Simulation summary

r2SCAN gives the strontium rhodium palladium hydride Sr2RhPdH6 (I4/mmm) a unscreened plasma energy of free electrons of 4.17 eV, a least unscreened plasma energy over polarisations of 3.02 eV, a lowest plasmon of 2.73 eV, an interband onset of 0.74 eV, a width of clear window above plasmon of 0.00 eV and a plasmonic quality −ε1/ε2 at 633 nm of 1.3.

r2SCAN gives intermetallic LaGdTl6 (P4/mmm) a states at the Fermi level per eV per atom of its element (La 5d) of 0.70, a states at the Fermi level per eV per atom of its element (La 4f) of 0.12, a states at the Fermi level per eV per atom of its element (Gd 5d) of 0.73, a states at the Fermi level per eV per atom of its element (Gd 4f) of 0.061, a states at the Fermi level per eV per atom of its element (Tl 6s) of 0.066 and a states at the Fermi level per eV per atom of its element (Tl 6p) of 0.33.

r²SCAN with HSE06's shift gives a-As14Ge47Se8Te31 (remark: a learned potential made the glass) a refractive index at 1550 nm of 4.329.

r2SCAN predicts that the calcium palladium germanide Ca2PdGe2 (C2/m) has a shear modulus of 38.9 GPa, a Young's modulus of 98.2 GPa, a Poisson ratio of 0.26, a density of 5.06 g/cm³, a hydrostatic bulk modulus of 68.2 GPa and a universal anisotropy index of 0.19.

HSE06 gives the copper silicide CuSi (Immm) (at 10 GPa) a volume of 13.1 Å³ per atom.

r2SCAN gives the palladium gold carbide Pd5AuC2 (C2) a density of states within about 0.2 eV of the Fermi level of 0.309 states/eV per atom.

r2SCAN predicts that intermetallic LiYPt2Ga2 (P-3m1) has an interband ε2 (3 eV) of 9.2 and an interband ε2 (5 eV) of 6.7.

PBEsol gives the (001) face of lanthanum gold sulfide LaAuS2 (Pmma) (film thickness 5.8 Å) a surface electron affinity of 3.30 eV.

r2SCAN predicts that the strontium palladium zinc nitride Sr2PdZnN (P2_1/m) has an electrons per atom (filled shells, Pd 4d) of 9.7, a band centre from the Fermi level (filled shells, Pd 4d) of -2.83 eV, an electrons per atom (filled shells, Zn 3d) of 9.9, a band centre from the Fermi level (filled shells, Zn 3d) of -7.37 eV, an electrons per atom (filled shells, N 2p) of 4.8 and a band centre from the Fermi level (filled shells, N 2p) of -2.31 eV.

rVV10 gives a 2D form of lithium thallium chloride LiTlCl4 (C2/m) (N = 2 layers) (remark: doubtful) a hole mass (harmonic mean over directions) of 7.247 m_e.

PBEsol predicts that RbNaMg2P2 (P4mm) has a computed band gap of 1.23 eV.

r2SCAN predicts that the 99Ru Mössbauer spectrum of Ti3TaRu2 (P4/mmm) has an isomer shift against Ru metal (Ru) of 0.04 mm/s, a quadrupole coupling (Ru) of -0.05 mm/s, a field gradient Vzz (Ru) of -0.63 ×10²¹ V/m² and a field gradient's asymmetry (Ru) of 0.00.

PBEsol predicts that MgLaAgSi2 (I-4m2) (remark: without LO-TO splitting) has a highest zone-center phonon of 424 cm⁻¹.

PBEsol gives intermetallic Co3PtMn4 (Im-3m) a formation energy of 0.00 eV per atom.

r2SCAN predicts that the scandium rhodium indium germanide Sc2Rh5InGe2 (P4/mbm) has a field gradient Vzz (Sc) of -1.80 ×10²¹ V/m², a field gradient's asymmetry (Sc) of 0.54, a quadrupole coupling size (Sc) of 9.59 MHz, a highest NQR line (Sc) of 1.99 MHz, a field gradient Vzz (In) of -0.14 ×10²¹ V/m² and a field gradient's asymmetry (In) of 0.00.

r2SCAN gives the calcium copper germanide CaCu9Ge4 (I4/mcm) a permittivity at 633 nm (ε1) of -9.7 and a permittivity at 633 nm (ε2) of 32.

r2SCAN predicts that intermetallic NdZn11 (I4_1/amd) has an electrons per atom (filled shells, Nd 5d) of 3.3, a band centre from the Fermi level (filled shells, Nd 5d) of -2.43 eV, an electrons per atom (filled shells, Zn 3d) of 10 and a band centre from the Fermi level (filled shells, Zn 3d) of -8.02 eV.

PBEsol gives intermetallic Sc5IrIn4 (P4/mmm) (biaxially strained by -1% in the (001) plane) a density of states within about 0.2 eV of the Fermi level of 0.877 states/eV per atom, an energy relative to the unstrained cell of 1.184 meV/atom and a mean in-plane stress, positive in tension of -0.647 GPa.

r2SCAN predicts that the cesium rubidium lanthanum fluoride CsRb2LaF6 (C2/m) has a quadrupole coupling size (Rb) of 12.4 MHz, a highest NQR line (Rb) of 7.12 MHz, a field gradient Vzz (La) of -4.57 ×10²¹ V/m², a field gradient's asymmetry (La) of 0.79, a quadrupole coupling size (La) of 22.8 MHz and a highest NQR line (La) of 4.56 MHz.

r2SCAN predicts that Bi6ZrO8(PO4)2 (C2) (remark: signs depend on the cell's orientation) has a piezoelectric stress coefficient (e34) of 0.98 C/m² and a piezoelectric stress coefficient (e36) of -0.56 C/m².

r²SCAN+rVV10 predicts that KCu2IBrCl (P2_1/m) has a computed least direct gap of 2.39 eV and a computed band gap with spin-orbit coupling of 2.33 eV.

r2SCAN predicts that intermetallic Rh2HfAl (I4/mmm) has a resistivity times mean free path along worst axis of 67.8 ×10⁻¹⁶ Ω m².

r2SCAN gives CaRuRhP2 (I-4m2) an absorption of a small sphere in water (400 to 700 nm) of 18 μm²/μm³ and an absorption of a small sphere in water (700 to 1350 nm) of 5.5 μm²/μm³.

optB86b-vdW gives hafnium nitride iodide (HfNI) (R-3m) a volume of 20.6 Å³ per atom.

HSE06 with spin–orbit coupling predicts that p-type conduction in strontium iridium niobium oxide Sr2IrNbO6 (C2/m) has a highest power factor over relaxation time (300 K) of 20 ×10¹⁰ W/(m K² s), a highest power factor over relaxation time (600 K) of 35 ×10¹⁰ W/(m K² s) and a highest power factor over relaxation time (900 K) of 42 ×10¹⁰ W/(m K² s).

r2SCAN gives Cu6Zn2Ga (C2/m) an electrons per atom (filled shells, Cu 3d) of 9.8, a band centre from the Fermi level (filled shells, Cu 3d) of -3.32 eV, an electrons per atom (filled shells, Zn 3d) of 10, a band centre from the Fermi level (filled shells, Zn 3d) of -7.84 eV, an electrons per atom (filled shells, Ga 4s) of 1.4 and a band centre from the Fermi level (filled shells, Ga 4s) of -7.22 eV.

r²SCAN with spin–orbit coupling gives ordered SrSe0.5S0.5 (P4/nmm) a valence spin splitting of 0.00 meV, a valence spin splitting coefficient α of 0.00 eV Å, a conduction spin splitting of 0.00 meV and a conduction spin splitting coefficient α of 0.00 eV Å.

r2SCAN gives Nb6FeGa2 (P-62m) a log moment slope with log volume of 19.6 and a hydrostatic bulk modulus of 169 GPa.

r2SCAN gives ordered SrIn0.5Ga0.5 (P4/mmm) a plasma frequency of 1.49 eV, a rms Fermi velocity of 3.72 ×10⁵ m/s, a resistivity times mean free path of 91.6 ×10⁻¹⁶ Ω m², a lowest plasma frequency of 1.46 eV, a highest plasma frequency of 1.50 eV and a resistivity times mean free path along best axis of 88.5 ×10⁻¹⁶ Ω m².

r²SCAN+rVV10 gives ML ZrS3 contacted by ZrC (100) a unrelaxed work of separation of 0.571 J/m², a spacing of 3.077 Å, a work function of the contact of 4.055 eV and a change of vacuum level on adding the sheet of 0.647 eV.

r2SCAN gives intermetallic Ti2Ag (I4/mmm) (at T = 300 K) a median speed (heat carriers along the worst direction) of 2.4 km/s and a median lifetime (heat carriers along the worst direction) of 11 ps.

r²SCAN with HSE06 band edges predicts that Zr incorporated on the Sc sublattice (Zr(Sc)) in barium silver scandium sulfide BaAgScS3 (Pnma) (remark: further charges may be stable) has a unpaired electrons (charge +1) of 0.00 and a unpaired electrons (charge 0) of 1.